First-principles data

* Bi2GeO5 [Cmc2_1, No. 36], Cl_O, 8b site (0.1, 0.17, 0.41): r2SCAN with HSE06 band edges transition level above valence band (+1/-1) 2.63 eV, transition level below conduction band (+1/-1) 1.13 eV
* AlCuSe4Sn [I-4, No. 82], Si_Al: DFT-HSE06 (remark: further charges may be stable) transition level above valence band (+1/-1) 1.48 eV, transition level below conduction band (+1/-1) 0.11 eV
* chalcopyrite-ordered As2GaIn, Mg_In: DD-RSH-CAM transition level above valence band (0/-1) 0.02 eV, transition level below conduction band (0/-1) 0.97 eV
* CdInPS [R3m, No. 160], Mg_In: r2SCAN+rVV10 with HSE06 band edges transition level above valence band (0/-1) 0.06 eV, transition level below conduction band (0/-1) 1.52 eV
* OS2Y2 [P2_1/c, No. 14], Cr_Y, crystallographic site 4e, x/a = 0.36, y/b = 0.55, z/c = 0.25: r2SCAN with HSE06 band edges (remark: further charges may be stable) transition level above valence band (-1/-2) 3.51 eV, transition level below conduction band (-1/-2) 0.07 eV
* ScTiSbO6 [P-31c], Nb on Ti's site: DD-RSH-CAM transition level above valence band (+1/0) 4.34 eV, transition level above valence band (0/-1) 5.57 eV
* zinc-blende SZn, Ge_S: DD-RSH-CAM transition level above valence band (+1/0) 1.86 eV, transition level below conduction band (+1/0) 2.23 eV, transition level above valence band (0/-1) 2.49 eV, transition level below conduction band (0/-1) 1.60 eV, transition level above valence band (-1/-2) 3.26 eV, transition level below conduction band (-1/-2) 0.82 eV
* orthorhombic O12W3Y2, Zr_Y: r2SCAN with HSE06 band edges transition level above valence band (+1/0) 5.08 eV, transition level below conduction band (+1/0) 1.08 eV, transition level above valence band (0/-1) 5.70 eV, transition level below conduction band (0/-1) 0.46 eV
* BeSe4Zn3 [I-42m, No. 121], Al_Be: DFT-HSE06 transition level above valence band (+1/0) 2.95 eV, transition level below conduction band (+1/0) 0.03 eV
* Se4SnZn2 [I-4, No. 82], Se_Sn: DFT-HSE06 transition level above valence band (+1/0) 0.36 eV, transition level below conduction band (+1/0) 1.41 eV, transition level above valence band (0/-1) 1.47 eV, transition level below conduction band (0/-1) 0.30 eV
* InNbO4 [P2/c, No. 13], v_Nb: r2SCAN with HSE06 band edges (remark: further charges may be stable) transition level above valence band (0/-1) 2.10 eV, transition level below conduction band (0/-1) 2.71 eV
* Al2As4Ca3 [C2/c, No. 15], Al_As, 8f site, fractional coordinates 0.11, 0.33, 0.48: DFT-HSE06 transition level above valence band (-1/-2) 1.17 eV, transition level below conduction band (-1/-2) 0.56 eV
* amorphous Hf18.18N18.18O45.45Si18.18, As_Si, site-averaged: DFT-r2SCAN (remark: the same calculation in HSE06 failed its lab check in oxides; a learned potential made the glass) transition level above valence band (+1/0) 2.18 eV, transition level above valence band (0/-1) 0.52 eV, transition level above valence band (+1/-1) 1.35 eV
* O2Te [Fdd2, No. 43], Cl_O: r2SCAN with HSE06 band edges transition level above valence band (+1/0) 2.84 eV, transition level below conduction band (+1/0) 1.56 eV, transition level above valence band (0/-1) 2.99 eV, transition level below conduction band (0/-1) 1.41 eV
* 2H-S2W [P6_3/mmc, No. 194], Cl_S: DFT-HSE06 transition level above valence band (+1/0) 1.09 eV, transition level below conduction band (+1/0) 0.57 eV
* α-Al2O3, Si_Al: DFT-HSE06 (remark: some electrons of Si_Al(-2) may be the host's own) transition level above valence band (-1/-2) 7.74 eV, transition level below conduction band (-1/-2) 0.37 eV
* sulvanite-type Cu3S4Ta, F_S: DFT-HSE06 transition level above valence band (+1/0) 1.98 eV, transition level below conduction band (+1/0) 0.94 eV, transition level above valence band (0/-1) 2.64 eV, transition level below conduction band (0/-1) 0.28 eV
* FeOCl-type BrNTi, v_Br: DFT-HSE06 (remark: further charges may be stable) transition level above valence band (+1/0) 1.59 eV, transition level below conduction band (+1/0) 0.01 eV
* AgScSe2 [P-3m1, No. 164], v_Ag: r2SCAN with HSE06 band edges transition level above valence band (0/-1) 0.01 eV, transition level below conduction band (0/-1) 1.51 eV
* AlIn2Sb3 [I-4m2, No. 119], Si_Al: r2SCAN+rVV10 with HSE06 band edges transition level above valence band (+1/0) 0.92 eV, transition level below conduction band (+1/0) 0.01 eV
* AlBiNi2Ti2 [I-42d, No. 122], Sn_Bi: DFT-HSE06 transition level above valence band (0/-1) 0.03 eV, transition level below conduction band (0/-1) 0.64 eV
* O4TiZn2 [P4_322, No. 95], v_O, 8d site (0.02, 0.26, 0.25): r2SCAN with HSE06 band edges (remark: further charges may be stable) transition level above valence band (+2/0) 2.80 eV, transition level below conduction band (+2/0) 1.36 eV
* LaO9Ta3 [C2/m, No. 12], La_Ta, on the 4i (0.25, 0, 0.73) site: DD-RSH-CAM transition level above valence band (-1/-2) 1.78 eV, transition level below conduction band (-1/-2) 3.15 eV
* sinoite (N2OSi2), C_O: r2SCAN with HSE06 band edges transition level above valence band (+2/+1) 0.47 eV, transition level below conduction band (+2/+1) 6.14 eV, transition level above valence band (+1/0) 0.52 eV, transition level below conduction band (+1/0) 6.08 eV, transition level above valence band (0/-1) 3.47 eV, transition level below conduction band (0/-1) 3.14 eV
* orthorhombic perovskite O3ScY, Sc_Y: DFT-HSE06 transition level above valence band (0/-1) 5.52 eV, transition level below conduction band (0/-1) 0.81 eV, transition level above valence band (-1/-2) 5.96 eV, transition level below conduction band (-1/-2) 0.37 eV
* CdO4Zn3 [Pmn2_1, No. 31], Tb_Cd: r2SCAN with HSE06 band edges (remark: further charges may be stable; 4f levels left out) transition level above valence band (+1/0) 1.96 eV, transition level below conduction band (+1/0) 0.02 eV
* In2Se4Sr [Fddd, No. 70], N_Se, 32h position, fractional coordinates 0.01, 0.0, 0.16: r2SCAN+rVV10 with HSE06 band edges transition level above valence band (0/-1) 0.87 eV, transition level below conduction band (0/-1) 1.68 eV
* Ba2Hf3O8 [C2/m, No. 12], vanadium substituting for Hf, 4h position, fractional coordinates 0, 0.26, 0.5: DFT-HSE06 transition level above valence band (+1/0) 2.39 eV, transition level below conduction band (+1/0) 3.31 eV, transition level above valence band (0/-1) 3.39 eV, transition level below conduction band (0/-1) 2.32 eV, transition level above valence band (-1/-2) 4.56 eV, transition level below conduction band (-1/-2) 1.14 eV
* AgCdCuGeSe4 [I-4, No. 82], v_Cu: r2SCAN+rVV10 with HSE06 band edges transition level above valence band (0/-1) 0.05 eV, transition level below conduction band (0/-1) 0.76 eV
* LaSb3Te6 [P21/m], Te vacancy, site 2e at 0.13 0.25 0.48: DFT-HSE06 (remark: further charges may be stable) transition level above valence band (+2/0) 0.43 eV, transition level below conduction band (+2/0) 0.40 eV
* Cu2HgS3SeSn [Cm, No. 8], Li_Hg: r2SCAN with HSE06 band edges transition level above valence band (0/-1) 0.05 eV, transition level below conduction band (0/-1) 0.57 eV
* beta-Lu2O7Si2, O_i: DFT-HSE06 transition level above valence band (+2/+1) 0.10 eV, transition level below conduction band (+2/+1) 6.44 eV, transition level above valence band (+1/0) 1.37 eV, transition level below conduction band (+1/0) 5.16 eV, transition level above valence band (0/-2) 2.73 eV, transition level below conduction band (0/-2) 3.81 eV